Computed values

formula & space group & functional & bulk over shear modulus & longitudinal sound speed [km/s] & transverse sound speed [km/s] & mean sound speed [km/s] & Debye temperature [K] & minimum lattice thermal conductivity [W/(m K)] \\
\hline
Tl$_3$TaSe$_4$ (thallium tantalum selenide) & No. 217 & r2SCAN+rVV10 & 3.36 & 2.19 & 1.01 & 1.14 & 108 & 0.24 \\